First-principles data

Task: estimate the r2SCAN result for La3Ir2Ga4 (C2/m).
Answer: unit-cell volume (Z = 2) 406.6 Å³

Task: estimate the r²SCAN+U result for MnF4 (P-1).
Answer: unit-cell volume (40 atoms) 464.4 Å³

Q: What does SevenNet-l3i5 (machine-learned potential) give for InGaAl2As2Sb2 (Fmm2)?
A: The unit-cell volume is 904.5 Å³ and the number of atoms in the cell is 32.

Task: estimate the r2SCAN result for SrSnTe2 (Cm).
Answer: unit-cell volume 290.9 Å³, number of formula units Z 2 and volume per atom 36.36 Å³